Computed values

Pt₃PdSi₄ [Pm, #6]; r2SCAN; mean atomic volume 15.0 A^3/atom